| crystal | symmetry | case | theory | remark | result |
|---|---|---|---|---|---|
| Zr6Sn2O | P4/mnc | - | DFT-r2SCAN | - | colour parameter L* 75; a* (CIELAB colour) 2; CIELAB yellow-blue coordinate b* 2; chroma C* 3 |
| ZnCuP | P-62m | - | DFT-PBEsol | - | lowest q = 0 optical phonon frequency ν_opt (minus sign if imaginary) 38.72 cm-1 |
| amorphous ZrO₂ | - | As atom occupying a Zr site, mean over sites | DFT-HSE06 | this method failed its lab check; a learned potential made the glass | Anderson effective correlation energy U for the 0 charge state -1.43 eV |
| LiTaIrIn | F-43m | - | DFT-HSE06 | - | theoretical direct band gap 1.97 eV; theoretical band gap in the presence of spin-orbit coupling 1.51 eV |
| tetragonal K₃Ag₂Br₇ | I4/mmm, No. 139 | - | r2SCAN+rVV10 | - | theoretical band gap 0.00 eV |
| monoclinic NaWSi₂ | C2/m, No. 12 | - | DFT-r2SCAN | - | ρ 5.86 g/cm3; formation energy ΔE_cp relative to the most competing phases 66 meV/atom; energy of cohesion 4.76 eV atom⁻¹; density of states at the Fermi energy 0.23 per eV per atom |
| rhombohedral Sr₂Pt₃O₈ | R-3m, No. 166 | - | DFT-r2SCAN | - | average phonon frequency of the Sr atoms 156 cm-1; average phonon frequency of the Pt atoms 196 cm-1; average phonon frequency of the O atoms 479 cm-1 |
| triclinic YPtAg | P-1, No. 2 | - | DFT-r2SCAN | - | hyperbolic bandwidth 0.00 eV; mean ε2 over 800–2500 nm (interband only, no Drude term) 30 |
| In0.75Ga0.25Se | R3m | random alloy | DFT-HSE06 | - | theoretical band gap 1.29 eV |
| tetragonal Ba₂PdPt₃Ga₄ | P-4m2, No. 115 | - | DFT-r2SCAN | - | unscreened Drude plasma energy 4.21 eV; minimum unscreened plasma energy over polarizations 2.48 eV; lowest plasmon frequency 11.85 eV; plasmonic figure of merit −ε′/ε″ at 633 nm 0.58; solar absorptance α_s (opaque) 36 %; VLT (10 nm film) 35 % |
| rhombohedral AgMnCl₃ | R-3, No. 148 | - | r2SCAN+U shifted to the HSE06 gap | - | threshold energy for direct absorption of 1 per micrometer 4.64 eV; theoretical energy difference ΔE (absorption onset minus band gap) 0.62 eV; threshold energy for direct absorption of 10 per micrometer 5.15 eV; direct contribution to the absorption coefficient at 589 nm 0.00 per μm; photovoltaic efficiency limit of a 0.5 μm film from direct optical transitions 0.0 % |
| rhombohedral KIn₃S₅ | R32, No. 155 | - | r2SCAN+rVV10 | - | bulk modulus 21 GPa |
| SrRh2GeSi | P4/nmm | - | DFT-r2SCAN | - | Rh 4d electron count per atom (filled states) 8.5; occupied Rh 4d band center relative to the Fermi level -2.97 eV; Ge 4s electron count per atom (filled states) 1.5; occupied Ge 4s band center relative to the Fermi level -8.96 eV; Ge 4p electron count per atom (filled states) 2.8; occupied Ge 4p band center relative to the Fermi level -3.44 eV |
| orthorhombic Hf₃Ti₂In | Cmmm, No. 65 | - | DFT-r2SCAN | - | slope of ln(magnetic moment) vs. ln(volume) 1.83; bulk modulus 104 GPa |
| orthorhombic K₃RbI₄ | Cmmm, No. 65 | - | DFT-r2SCAN | - | ρ 3.196 g/cm3; mean nearest-neighbour (NN) spacing 3.559 angstrom; a-axis length 10.15 angstrom; unit cell dimension b 14.35 angstrom; lattice constant c 5.069 angstrom; average of the 6 shortest interatomic distances from the I site 3.587 angstrom |
| tetragonal TlGdOSe | P4/nmm, No. 129 | - | r2SCAN+rVV10 | - | formation enthalpy -2.23 eV atom⁻¹ |
| monoclinic KMnSn₃O₈ | Cm, No. 8 | - | r2SCAN+U | - | effective density of states in the valence band at room temperature 2.6e+20 cm^-3; splitting between the top valence band and the next same-spin band 2.08 eV; energy spacing ΔE between the α- and β-spin valence-band tops 2.20 eV |
| tetragonal ScMg₄Pd₁₅ | P4/mmm, No. 123 | - | DFT-r2SCAN | - | maximum ρλ over the transport axes 12.5 ×10⁻¹⁶ Ω m² |
| orthorhombic Ra₂In₂O₅ | Ima2, No. 46 | Sn atom occupying an In lattice site, site 4a at 0 0 0.5, in the growth that favours it most | r2SCAN with HSE06 band edges | - | defect formation energy at the valence band maximum (q = +1) -1.33 eV; defect formation energy at the valence band maximum (q = 0) 0.55 eV |
| triclinic C₂₀H₂₂B₂N₂O₁₄ | P-1, No. 2 | - | r2SCAN+rVV10 | - | C 2p electron count per atom (filled states) 2.6; C 2p-band center vs. VBM (occupied states) -4.65 eV; H 1s electron count per atom (filled states) 0.5; H 1s-band center vs. VBM (occupied states) -6.09 eV; B 2p electron count per atom (filled states) 1.3; B 2p-band center vs. VBM (occupied states) -4.15 eV |
| SrCa3Mg8 | R3m | (01-12) surface, ending in 2 Ca over 2 Mg | DFT-r2SCAN | - | work function Φ 3.09 eV |
| film of Cr₂AlC(0001) on KAlF₄(001) | - | - | r2SCAN+rVV10 with HSE06 band edges | this method failed a lab check: a barrier's change between two metals on one substrate | Φ_Bn 5.80 eV; Φ_Bp 3.90 eV |
| orthorhombic CdZnS₂ | Pna2₁, No. 33 | Cd on the Zn site, in the growth that favours it most | r2SCAN with HSE06 band edges | - | formation energy with the Fermi level at midgap 0.13 eV |
| HgZnBe2Te4 | Pmm2 | carriers: both | HSE06 with spin-orbit coupling where it matters, over all directions | - | electron effective mass 0.23 m₀ |